SrCa7Mn5Ti3O24 in Cm by HSE06 -> largest sphere-integrated Mn moment magnitude 2.60 μ_B
TlCrWO$_6$ in P312 by HSE06 -> largest sphere-integrated Cr moment magnitude 2.43 μ_B
MnGeCl$_4$ in C2/m by HSE06 -> largest sphere-integrated Mn moment magnitude 4.51 μ_B
Cs2TlWCl6 in Fm-3m by HSE06 -> largest sphere-integrated W moment magnitude 1.85 μ_B